Calculated properties

Formula, Space group, Method, Remark, Result
layered perovskite potassium tetrafluoronickelate(II), -, r2SCAN, not the ground state, unit cell volume (14 atoms) 208.8 Å³
Ga6AsP2Sb3, C2/m, HSE06, -, volume of the conventional unit cell 492.2 Å³; number of atoms in the cell 24; volume per atom 20.51 Å³
PdCoSbAs, Pmm2, PET-OMat-S (machine-learned potential), -, cell volume V (Z = 2) 139.7 Å³
Nb2WTiO8, Cmmm, PET-OMat-S (machine-learned potential), -, cell volume 286.3 Å³; number of atoms in the cell 24
magnesium sulfide, P63mc, PET-OMat-S (machine-learned potential), -, unit cell volume 184.7 Å³; number of atoms in the cell 8; volume per atom 23.09 Å³
orthorhombic CaTiO3, Pnma, PBE0, -, volume of the unit cell 221.4 Å³; number of formula units Z 4
Cr3TiN4, Pm-3m, HSE06, not the ground state, cell volume 72.62 Å³; number of formula units Z 1; volume per atom 9.077 Å³
BiYOS2, P4/nmm, r2SCAN+rVV10, -, unit-cell volume (10 atoms) 212.3 Å³; volume per atom 21.23 Å³
ZnRhSc3, Cmcm, r2SCAN, -, cell volume V 380.4 Å³; number of formula units Z 4; volume per atom 19.02 Å³
AlB2-type titanium diboride, P6/mmm, LDA, -, unit-cell volume 24.55 Å³; number of formula units Z 1
Rh, Fm-3m, TM, -, conventional cell volume (4 atoms) 54.90 Å³
AlPtMnTi, F-43m, PBEsol, -, volume of the conventional unit cell 214.1 Å³; number of atoms in the cell 16
α-copper gallium oxide, -, BLYP, -, "unit-cell volume (hexagonal axes, Z = 3) 144.2 Å³"
sodium ferrite, C2/m, PBE, -, unit-cell volume 86.89 Å³; number of atoms in the cell 8
Zr2Sc3K3O10, Ama2, r2SCAN+rVV10, -, conventional cell volume 1108 Å³; number of atoms in the cell 72
CsCl-type CuY, -, r2SCAN, -, cell volume (2 atoms) 41.51 Å³; volume per atom 20.76 Å³